Simulation summary

* orthorhombic PdCo$_{3}$ (Imm2, No. 44): SevenNet-0 (machine-learned potential) unit-cell volume 97.80 Å³, number of atoms in the cell 8
* GaB6As5Sb2 (R3m): PBEsol cell volume (hexagonal axes) 673.5 Å³, number of formula units Z 3
* tetragonal Al$_{5}$Mn$_{2}$La (I4/mmm, No. 139): r2SCAN cell volume 288.4 Å³, number of atoms in the cell 16
* monoclinic Ga$_{5}$N$_{2}$PSbAs (Cm, No. 8): PBE unit cell volume 371.9 Å³, number of atoms in the cell 20